Computed values

formula & space group & system & theory & remark & result \\
\hline
Zr2NiIr & P21/m & - & DFT-r2SCAN & - & hull distance 0.0 meV per atom; cohesive energy of the solid 6.53 eV/atom; D(EF) 0.75 per eV per atom; γ_band 7.08 mJ/(mol K²); mass per unit volume 10.26 g/cm^3; DFT+SOC formation energy -0.734 eV/atom \\
Ga₂Hf₅N₃ & R3̄m & - & DFT-r2SCAN & - & heat capacity at constant volume (50 K) 60 J/(mol K); heat capacity at constant volume (100 K) 128 J/(mol K); heat capacity at constant volume (200 K) 187 J/(mol K); heat capacity at constant volume (298 K) 214 J/(mol K); heat capacity at constant volume (600 K) 239 J/(mol K); heat capacity at constant volume (1000 K) 245 J/(mol K) \\
Cu₂Sb with 5/16 of the Cu sublattice occupied by Zn and 2/8 of the Sb sublattice by In & - & - & DFT-r2SCAN & it fails the test of stability & relative volume of formation -7.47 %; formation energy relative to the pure elements 0.0162 eV/atom; energy with respect to the most stable combination of other phases 0.103 eV/atom \\
TaSe3 & P21/m & - & r²SCAN+rVV10 & - & hull distance 11 meV per atom; cohesive energy of the solid 4.86 eV/atom; D(EF) 0.15 per eV per atom; γ_band 1.44 mJ/(mol K²); mass per unit volume 8.00 g/cm^3; DFT+SOC formation energy -0.746 eV/atom \\
HfCo4B4 & P42/n & - & DFT-r2SCAN & - & hull distance 51 meV per atom; cohesive energy of the solid 5.99 eV/atom; D(EF) 0.21 per eV per atom; γ_band 4.32 mJ/(mol K²); mass per unit volume 9.26 g/cm^3; DFT+SOC formation energy -0.433 eV/atom \\
Sc₂CrIr₅B₂ & P4/mbm & - & DFT-r2SCAN & - & vibrational entropy S_vib at T = 50 K 23 J/(mol K); vibrational entropy S_vib at T = 100 K 84 J/(mol K); vibrational entropy S_vib at T = 200 K 196 J/(mol K); vibrational entropy S_vib at T = 298 K 278 J/(mol K); vibrational entropy S_vib at T = 600 K 439 J/(mol K); vibrational entropy S_vib at T = 1000 K 563 J/(mol K) \\
Sc2Zr3Zn3 & Immm & - & DFT-r2SCAN & - & hull distance 57 meV per atom; cohesive energy of the solid 3.92 eV/atom; D(EF) 0.71 per eV per atom; γ_band 13.44 mJ/(mol K²); mass per unit volume 5.91 g/cm^3 \\
Ba3TiS5 & I4/mcm & - & r²SCAN+rVV10 & - & heat capacity at constant volume (50 K) 83.7 J/(mol K); heat capacity at constant volume (100 K) 147.6 J/(mol K); heat capacity at constant volume (200 K) 191.7 J/(mol K); heat capacity at constant volume (298 K) 207.0 J/(mol K); heat capacity at constant volume (600 K) 219.6 J/(mol K); heat capacity at constant volume (1000 K) 222.3 J/(mol K) \\
AuSn with 4/10 of the Au sublattice occupied by Ag and 1/10 of the Sn sublattice by Ga & - & - & DFT-r2SCAN & - & relative volume of formation 2.45 %; formation energy relative to the pure elements -0.1175 eV/atom; energy with respect to the most stable combination of other phases 0.0279 eV/atom \\
AgBiO2 & P21/m & - & r²SCAN+rVV10 & - & heat capacity at constant volume (50 K) 29.2 J/(mol K); heat capacity at constant volume (100 K) 50.8 J/(mol K); heat capacity at constant volume (200 K) 74.8 J/(mol K); heat capacity at constant volume (298 K) 85.6 J/(mol K); heat capacity at constant volume (600 K) 95.6 J/(mol K); heat capacity at constant volume (1000 K) 98.4 J/(mol K) \\
ordered Sr₀.₅Ca₀.₅MgSn & P3m1 & - & DFT-r2SCAN & - & hull distance 50 meV per atom; cohesive energy of the solid 2.91 eV/atom; D(EF) 0.08 per eV per atom; γ_band 0.54 mJ/(mol K²); mass per unit volume 4.04 g/cm^3; DFT+SOC formation energy -0.610 eV/atom \\
Sr₃Ag₂Ga₇ & R3̄m & - & DFT-r2SCAN & - & hull distance 104 meV per atom; cohesive energy of the solid 2.96 eV/atom; D(EF) 0.36 per eV per atom; γ_band 10.2 mJ/(mol K²); mass per unit volume 6.25 g/cm^3 \\
Ce₅PuN₆ & C2/m & - & DFT-r2SCAN & - & hull distance 11 meV per atom; cohesive energy of the solid 5.99 eV/atom; D(EF) 0.83 per eV per atom; γ_band 23.5 mJ/(mol K²); mass per unit volume 8.80 g/cm^3; DFT+SOC formation energy -1.681 eV/atom \\
BaTi₂As₂O & P4/mmm & - & DFT-r2SCAN & - & hull distance 0.0 meV per atom; cohesive energy of the solid 5.15 eV/atom; D(EF) 0.12 per eV per atom; γ_band 1.68 mJ/(mol K²); mass per unit volume 5.48 g/cm^3 \\
amorphous La51Ta49 oxide & - & - & r²SCAN+rVV10 & a learned potential made the glass & phonon entropy at 300 K 2.77 k_B per atom; zero-point vibrational energy 62.5 meV per atom \\
Sc₃Rh₂Zn & P4/mmm & - & DFT-r2SCAN & - & hull distance 5 meV per atom; cohesive energy of the solid 4.92 eV/atom; D(EF) 0.41 per eV per atom; γ_band 5.76 mJ/(mol K²); mass per unit volume 6.53 g/cm^3 \\
Ru₂Ir₉Co & P4/mmm & +1.2% (001) biaxial strain & PBEsol+DMFT & - & linear specific heat coefficient γ 29.58 mJ/(mol K²) \\
Tl₅Hg₂I₄Br₅ & I4/mcm & - & r²SCAN+rVV10 & - & heat capacity at constant volume (50 K) 298 J/(mol K); heat capacity at constant volume (100 K) 366 J/(mol K); heat capacity at constant volume (200 K) 390 J/(mol K); heat capacity at constant volume (298 K) 395 J/(mol K); heat capacity at constant volume (600 K) 398 J/(mol K); heat capacity at constant volume (1000 K) 398 J/(mol K) \\
Na2Li3FeO4 & Pnnm & - & r²SCAN+U & - & heat capacity at constant volume (50 K) 22 J/(mol K); heat capacity at constant volume (100 K) 74 J/(mol K); heat capacity at constant volume (200 K) 152 J/(mol K); heat capacity at constant volume (298 K) 192 J/(mol K); heat capacity at constant volume (600 K) 232 J/(mol K); heat capacity at constant volume (1000 K) 243 J/(mol K) \\
Pu₇GeBr₁₂ & R3̄ & - & r²SCAN+U & - & hull distance 0.0 meV per atom; D(EF) 0.68 per eV per atom; γ_band 32.0 mJ/(mol K²); mass per unit volume 6.21 g/cm^3; Fermi-level DOS including spin-orbit effects 0.83 per eV per atom \\
Y2Ir2Sn & C2/c & - & r²SCAN+rVV10, harmonic, at constant volume & - & constant-volume heat capacity at 298 K (r2SCAN, harmonic approximation) 121.0 J/(mol K) \\
GdFe2Si2 & I4/mmm & - & DFT-r2SCAN & - & hull distance 0.0 meV per atom; cohesive energy of the solid 5.08 eV/atom; D(EF) 0.27 per eV per atom; γ_band 3.15 mJ/(mol K²); mass per unit volume 6.84 g/cm^3 \\
Zr2MoGe2 & P4/mbm & - & PBEsol+DMFT & - & linear specific heat coefficient γ 3.655 mJ/(mol K²) \\
amorphous indium tin magnesium oxide (Sn/(In+Sn+Mg) = 0.2, Mg/(In+Sn+Mg) = 0.14) & - & - & r²SCAN+rVV10 & a learned potential made the glass & phonon entropy at 300 K 2.55 k_B per atom; zero-point vibrational energy 63.1 meV per atom \\
ZnAl2Se4 & I-4 & - & DFT-PBEsol & - & mean linear expansion coefficient α at 300 K 7.625 ×10⁻⁶ K⁻¹; Grüneisen parameter at 300 K 0.608; Cp(300 K) 160.37 J/(mol K); entropy at 298.15 K 231.21 J/(mol K) \\
Mo₂CrS₂Se₄ & P3m1 & - & PBEsol+DMFT & not the ground state & linear specific heat coefficient γ 6.453 mJ/(mol K²) \\
Er₂RhSi₃ & P6₃/mmc & - & DFT-r2SCAN & - & hull distance 0.0 meV per atom; D(EF) 0.25 per eV per atom; γ_band 3.54 mJ/(mol K²); mass per unit volume 7.82 g/cm^3 \\
CrB-type ZrPd & - & - & DFT-PBEsol & - & lowest ω_opt(Γ) (< 0 if imaginary) 106.2 1/cm; mean linear expansion coefficient α at 300 K 7.679 ×10⁻⁶ K⁻¹; Grüneisen parameter at 300 K 1.508; Cp(300 K) 49.72 J/(mol K); entropy at 298.15 K 78.08 J/(mol K) \\
HfZr₄Ru & C2/m & - & DFT-r2SCAN & - & hull distance 77 meV per atom; cohesive energy of the solid 6.11 eV/atom; D(EF) 0.67 per eV per atom; γ_band 9.48 mJ/(mol K²); mass per unit volume 8.54 g/cm^3; DFT+SOC formation energy -0.213 eV/atom \\
ScAg₃ & Pmmn & - & DFT-r2SCAN & - & hull distance 18 meV per atom; cohesive energy of the solid 3.37 eV/atom; D(EF) 0.45 per eV per atom; γ_band 4.24 mJ/(mol K²); mass per unit volume 8.46 g/cm^3 \\
Ca₃GaAl & Cmcm & - & DFT-r2SCAN & - & hull distance 81 meV per atom; cohesive energy of the solid 2.82 eV/atom; D(EF) 0.44 per eV per atom; γ_band 5.20 mJ/(mol K²); mass per unit volume 2.53 g/cm^3 \\
Rh₂AgGe & P4/mmm & - & PBEsol+DMFT & - & linear specific heat coefficient γ 6.620 mJ/(mol K²) \\